| Compound | Symmetry | Method | Result |
|---|---|---|---|
| Y2MnPd9 | P4/mmm | r²SCAN | modulus of rigidity 51.9 GPa; Young's modulus 139 GPa; Poisson ratio (ν) 0.34; mass density 10 g/cm³; inverse volume compressibility 143 GPa; universal elastic anisotropy (A_U) 0.87 |
| Ti4MoSe4 | I4/m | r²SCAN | modulus of rigidity 57.5 GPa; Young's modulus 144 GPa; Poisson ratio (ν) 0.25; mass density 6.20 g/cm³; inverse volume compressibility 94.7 GPa; universal elastic anisotropy (A_U) 0.63 |
| SrFeTeO6 | C2 | r2SCAN+rVV10 | modulus of rigidity 47 GPa; Young's modulus 122 GPa |
| FeTe8S7O32 | P1 | r²SCAN | modulus of rigidity 20 GPa; Young's modulus 46 GPa |
| CsGeI3 | R3m | r2SCAN+rVV10 | modulus of rigidity 9.1 GPa; Young's modulus 22.3 GPa; Poisson ratio (ν) 0.23; mass density 4.63 g/cm³; inverse volume compressibility 13.7 GPa; universal elastic anisotropy (A_U) 0.36 |
| Y3CS | C2 | GGA-PBEsol | modulus of rigidity 55 GPa; Young's modulus 135 GPa |
| ZrTa2Mo | Immm | r²SCAN | modulus of rigidity 66.7 GPa; Young's modulus 177 GPa; Poisson ratio (ν) 0.33; mass density 12.3 g/cm³; inverse volume compressibility 173 GPa; universal elastic anisotropy (A_U) 0.31 |
| ZrV4As2 | P42/mnm | GGA-PBEsol | modulus of rigidity 62 GPa; Young's modulus 168 GPa |
| La2Sc3In4 | P21/c | r²SCAN | modulus of rigidity 31.7 GPa; Young's modulus 80.8 GPa; Poisson ratio (ν) 0.28; mass density 5.83 g/cm³; inverse volume compressibility 60.0 GPa; universal elastic anisotropy (A_U) 1.3 |
| La2MgPdO6 | P21/c | r2SCAN+rVV10 | modulus of rigidity 78 GPa; Young's modulus 200 GPa |
| Cu2ZnAl2 | Pmmn | r²SCAN | modulus of rigidity 61.2 GPa; Young's modulus 156 GPa; Poisson ratio (ν) 0.27; mass density 5.69 g/cm³; inverse volume compressibility 114 GPa; universal elastic anisotropy (A_U) 0.71 |
| La5Mg4Cu | P4/mmm | r²SCAN | modulus of rigidity 18.3 GPa; Young's modulus 47.3 GPa; Poisson ratio (ν) 0.29; mass density 4.74 g/cm³; inverse volume compressibility 37.3 GPa; universal elastic anisotropy (A_U) 1.8 |